Calculated properties

compound  symmetry  theory  result
CsCl-type MgAu  -  PBE  volume of the unit cell 36.00 Å³; number of atoms in the cell 2; volume per atom 18.00 Å³
orthorhombic NbTiSiGe  Pmmm, no. 47  PBE  unit-cell volume (8 atoms) 127.8 Å³; volume per atom 15.97 Å³
tetragonal ordered GaP₀.₂As₀.₈  I4̄, no. 82  WC  conventional cell volume 450.0 Å³; number of atoms in the cell 20; volume per atom 22.50 Å³
Cs4Ag2VPS8  P1  HSEsol  unit cell volume 492.3 Å³; number of atoms in the cell 16; volume per atom 30.77 Å³